DFT results

ScAlN2 (Pmc21) was studied in r²SCAN, where its average static dielectric constant equals 11.7, its mean polar optical phonon energy equals 93 meV and its mean phonon energy equals 56 meV.